Computed values

tetragonal Zr2PtPd3Si4 (space group P-4m2, tetragonal) / HISS+SOC / volume of the conventional unit cell 157.4 Å³ / number of formula units Z 1
hexagonal Mg7Ga (space group P-6m2, hexagonal) / BEEF-vdW / volume of the conventional unit cell (Z = 1) 175.7 Å³
cubic Na2BaGeO4 (space group P2_13, cubic) / DFT-HSE06 / volume of the conventional unit cell 513.6 Å³ / number of atoms in the cell 32 / volume per atom 16.05 Å³
tetragonal RbCa4P2As (space group P4/mmm, tetragonal) / MS1 / volume of the conventional unit cell 283.4 Å³ / number of atoms in the cell 8 / volume per atom 35.42 Å³
B1 lanthanum mononitride / CHGNet 0.3.0 (machine-learned potential) / volume of the conventional unit cell 148.6 Å³ / number of atoms in the cell 8
InGaP2 (space group P3m1) / DFT-PBE / volume of the conventional unit cell 94.38 Å³ / number of formula units Z 1
tetragonal Sr2OPo (space group P4/nmm, tetragonal) / DFT-HSE06 / volume of the conventional unit cell (8 atoms) 225.4 Å³ / volume per atom 28.17 Å³
monoclinic Na4WSe4S (space group P2_1/c, monoclinic) / r2SCAN+rVV10 / volume of the conventional unit cell (Z = 4) 1108 Å³
monoclinic B5N2Sb2As (space group Cm, monoclinic) / r2SCAN+SOC / volume of the conventional unit cell 235.2 Å³ / number of formula units Z 2
La7AgBr12 (space group R-3) / r2SCAN+rVV10 / volume of the conventional unit cell (hexagonal axes, 60 atoms) 2026 Å³
GeSi7C8 (space group P3m1) / GFN1-xTB (tight binding) / volume of the conventional unit cell (16 atoms) 182.6 Å³
tetragonal TiCd (space group P4/nmm, tetragonal) / DFT-PBEsol / volume of the conventional unit cell (4 atoms) 72.70 Å³
HfZrO4 (space group Pc) / MACE-MPA-0 (machine-learned potential) / volume of the conventional unit cell (12 atoms) 144.4 Å³ / volume per atom 12.03 Å³
hexagonal Hf5Si3B (space group P6_3/mcm, hexagonal) / DFT-r2SCAN / volume of the conventional unit cell (18 atoms) 300.6 Å³
monoclinic zinc germanium diarsenide (ZnGeAs2) (space group C2, monoclinic) / DFT-r2SCAN / volume of the conventional unit cell (8 atoms) 180.2 Å³ / volume per atom 22.52 Å³
orthorhombic Bi6Cr2O15 (space group Ccc2, orthorhombic) / r2SCAN+rVV10 / volume of the conventional unit cell (92 atoms) 1418 Å³ / volume per atom 15.41 Å³
tetragonal LaAu2Ge2 (space group I4/mmm, tetragonal) / DFT-PBE / volume of the conventional unit cell (10 atoms) 214.3 Å³
Cu2Al2SeS3 (space group C2) / DFT-r2SCAN / volume of the conventional unit cell (16 atoms) 305.3 Å³
LiBaP (space group P63/mmc) / DFT-PBEsol / volume of the conventional unit cell 148.5 Å³ / number of atoms in the cell 6 / volume per atom 24.76 Å³
monoclinic Li2Mn2B2O7 (space group P2_1/m, monoclinic) / PBE+U / volume of the conventional unit cell (26 atoms) 269.6 Å³
orthorhombic Ga2BAsSb2 (space group Imm2, orthorhombic) / DFT-PBEsol / volume of the conventional unit cell (12 atoms) 273.2 Å³
Sr2LiPd4Sb3 (space group P-4m2) / DFT-PBEsol / volume of the conventional unit cell 218.0 Å³ / number of atoms in the cell 10
CeNiGa (space group P-62m) / DFT-r2SCAN / volume of the conventional unit cell (Z = 3) 161.5 Å³
rhombohedral MnZrCl6 (space group R-3, rhombohedral) / r2SCAN+U / volume of the conventional unit cell (hexagonal axes) 722.4 Å³ / number of formula units Z 3